DFT results

Q: What does DFT-r2SCAN give for Hf2Zr3Sb3 (P63/mcm)?
A: The Curie temperature T_C is 95 K, the mean-field ordering temperature is 130 K, the θ_CW is 130 K and the magnon bandwidth W is 210 meV.

Task: estimate the r²SCAN+U result for Cl6Eu2Rb (P-31m, No. 162).
Answer: Curie temperature T_C 10 K, mean-field ordering temperature 21 K, θ_CW 21 K and magnon bandwidth W 3.4 meV

Q: What does DFT-r2SCAN give for In2Ni9Ta (P4/mmm, No. 123)?
A: The Curie temperature T_C is 42 K, the mean-field ordering temperature is 64 K, the θ_CW is 62 K and the magnon bandwidth W is 282 meV.

Q: What does r²SCAN+U give for CoF6Pt (R-3, No. 148)?
A: The Curie temperature T_C is 9.2 K, the mean-field ordering temperature is 11 K, the θ_CW is 11 K, the magnon bandwidth W is 3.1 meV, the spin wave stiffness parameter D_sw is 13 meV Å² and the exchange stiffness A is 0.16 pJ/m.

Task: estimate the r²SCAN+U result for potassium ferrate(V) (Pnma, No. 62).
Answer: Curie temperature T_C 5.4 K, mean-field ordering temperature 9.0 K, θ_CW 9.0 K, magnon bandwidth W 4.0 meV, spin wave stiffness parameter D_sw 4.3 meV Å² and exchange stiffness A 0.04 pJ/m

Q: What does r²SCAN+U+rVV10 give for AlBr7Mo (Pc, No. 7)?
A: The Curie temperature T_C is 14 K, the mean-field ordering temperature is 23 K, the θ_CW is 23 K, the magnon bandwidth W is 11 meV, the spin wave stiffness parameter D_sw is 31 meV Å² and the exchange stiffness A is 0.08 pJ/m.

Q: What does DFT-r2SCAN give for HfMn2Se4 (P4122, No. 91)?
A: The Curie temperature T_C is 138 K and the magnon bandwidth W is 26 meV.

Q: What does DFT-r2SCAN give for PdPt2Rh (P4/mmm, No. 123)?
A: The Curie temperature T_C is 425 K, the mean-field ordering temperature is 662 K, the θ_CW is 611 K and the magnon bandwidth W is 880 meV.